Calculated properties

LiK₂SbS₄ (I4̄2m) was studied in r2SCAN+rVV10, where its formation enthalpy equals -1.0 eV per atom.
Ag₃Pt (Pm3̄m) was studied in PBEsol, where its formation enthalpy equals 0.0 eV per atom.
MgAgTe₂ (Amm2) was studied in r2SCAN+rVV10, where its formation enthalpy equals -0.4 eV per atom.
RuZnCaSi₂ (I4̄m2) was studied in r2SCAN-L, where its formation enthalpy equals -0.4 eV per atom.
Within r2SCAN+rVV10, Pt₃NiO₈ (R3̄m) is found to have a formation enthalpy of -0.7 eV per atom.
KTiF5 (Immm) was studied in r2SCAN+D3(BJ)-ATM, where its formation enthalpy equals -3.6 eV per atom.
Within r²SCAN, Ca₄SeS₃ (P4/mmm) is found to have a formation enthalpy of -2.4 eV per atom.
Within PET-OMAD-S (machine-learned potential), Mg2ZnAl2 (P2/m) (remark: doubtful) is found to have a formation enthalpy of 0.0 eV per atom.
carbon dioxide-III was studied in r2SCAN+D4, where its formation enthalpy equals -1.4 eV per atom.
Within r2SCAN+rVV10, cadmium germanium phosphide chalcopyrite is found to have a formation enthalpy of -0.2 eV per atom. In the lab, it shows a formation enthalpy of -97.2 kJ/mol, or -0.252 eV/atom.
Within r²SCAN, Ga₂In₃As₅ (R3m) is found to have a formation enthalpy of -0.4 eV per atom.
W₂OsCrNa₄O₁₂ (P1̄) was studied in r2SCAN+U, where its formation enthalpy equals -2.1 eV per atom.
C7H3F2N (P21/m) was studied in HSE06+D3(BJ), where its formation enthalpy equals -0.2 eV per atom.
ZnP₃ (Pmmn) was studied in r²SCAN, where its formation enthalpy equals -0.2 eV per atom.
C₈H₁₀CuNS (R3) was studied in r2SCAN+rVV10, where its formation enthalpy equals 0.0 eV per atom.
Within vdW-DF-cx, Ag₂GeS₃ (Cmc2₁) is found to have a formation enthalpy of -0.2 eV per atom. Experiment gives it a formation enthalpy of -198 kJ/mol (298 K, EMF).
aluminum oxyfluoride (AlOF) (Pnma) was studied in r²SCAN, where its formation enthalpy equals -3.5 eV per atom.
In₄TlBr₃I₂ (C2/m) was studied in PBEsol, where its formation enthalpy equals -0.7 eV per atom.
Au₃Ho (Pmmn) was studied in revTPSS, where its formation enthalpy equals -0.7 eV per atom.
IrSi₂ (Cmce) was studied in PBEsol, where its formation enthalpy equals -0.6 eV per atom.
SrRbBrCl₂ (P4/mbm) was studied in r2SCAN+rVV10, where its formation enthalpy equals -2.5 eV per atom.
Within PBEsol, c-boron phosphide is found to have a formation enthalpy of -0.4 eV per atom. As measured, it has a formation enthalpy of -29 kcal/mol (cubic, 295 K, from violet phosphorus).
Ga₂PdPtTi₂ (P6̄m2) was studied in PET-OMAD-S (machine-learned potential), where its formation enthalpy equals -0.8 eV per atom.
AlGa₃P₄ (Cm) was studied in PBEsol, where its formation enthalpy equals -0.4 eV per atom.